Computed values

Within DFT-r2SCAN, Cu3Ni (R-3m) is found to have a shear modulus G of 69.9 GPa, a Young's modulus E of 186 GPa, a Poisson's ratio ν of 0.33, a crystal density of 9.29 g/cm³, a bulk modulus −V(∂P/∂V) of 179 GPa and a universal anisotropy index (5G_V/G_R + K_V/K_R − 6) of 1.5.
Within r2SCAN+rVV10, ZrOTe (P4/nmm) is found to have a shear modulus G of 37.5 GPa, a Young's modulus E of 92.1 GPa, a Poisson's ratio ν of 0.23, a crystal density of 6.53 g/cm³, a bulk modulus −V(∂P/∂V) of 38.7 GPa and a universal anisotropy index (5G_V/G_R + K_V/K_R − 6) of 3.8.
Within DFT-r2SCAN, Zn4Pt2Ba3 (C2/m) is found to have a shear modulus G of 12.0 GPa, a Young's modulus E of 32.9 GPa, a Poisson's ratio ν of 0.37, a crystal density of 7.33 g/cm³, a bulk modulus −V(∂P/∂V) of 41.0 GPa and a universal anisotropy index (5G_V/G_R + K_V/K_R − 6) of 0.48.
CuPtMn2 (I-4m2) was studied in DFT-r2SCAN, where its shear modulus G equals 70.7 GPa, its Young's modulus E equals 183 GPa, its Poisson's ratio ν equals 0.29, its crystal density equals 11.1 g/cm³, its bulk modulus −V(∂P/∂V) equals 145 GPa and its universal anisotropy index (5G_V/G_R + K_V/K_R − 6) equals 1.0.
Pt2Ir4OsNi2Co (P4/mmm) was studied in DFT-r2SCAN, where its shear modulus G equals 160 GPa and its Young's modulus E equals 404 GPa.
Within r2SCAN+U, CoFe3Sb2P6O24 (R3) is found to have a shear modulus G of 29.7 GPa, a Young's modulus E of 75.7 GPa, a Poisson's ratio ν of 0.27, a crystal density of 3.66 g/cm³, a bulk modulus −V(∂P/∂V) of 54.5 GPa and a universal anisotropy index (5G_V/G_R + K_V/K_R − 6) of 3.1.
Within r2SCAN+rVV10, Cd3BeTe4 (I-42m) is found to have a shear modulus G of 18.0 GPa, a Young's modulus E of 47.9 GPa, a Poisson's ratio ν of 0.33, a crystal density of 5.73 g/cm³, a bulk modulus −V(∂P/∂V) of 46.6 GPa and a universal anisotropy index (5G_V/G_R + K_V/K_R − 6) of 0.72.
LiSiB6 (Cmce) was studied in r2SCAN+rVV10, where its shear modulus G equals 150 GPa and its Young's modulus E equals 348 GPa.